First-principles data

Na2InBi [Fm-3m, no. 225]; r2SCAN+rVV10; cell volume: 429.9 Å³; number of atoms in the cell: 16; volume per atom: 26.87 Å³
Hg8Ge [I4/mmm, no. 139]; r2SCAN+rVV10+SOC; volume of the conventional unit cell (Z = 2): 413.1 Å³